DFT results

harmonic phonons (r2SCAN+U, with PBEsol+U's Born charges) gives O4SnV (Cmmm) a softest zone-centre optic mode frequency (r²SCAN+U, negative when imaginary) of 108 cm⁻¹, an ω_max(Γ) (r2SCAN+U, no LO-TO splitting) of 789 cm⁻¹, a min ωph(q) over cell-doubling q (r2SCAN+U, < 0 if imaginary) of 78 cm⁻¹, a r2SCAN+U most negative phonon frequency (0 if no imaginary modes) of 0 cm⁻¹, a phonon ω_max (r2SCAN+U) of 809 cm⁻¹ and a r²SCAN+U mean phonon frequency ⟨ω⟩ of 393 cm⁻¹.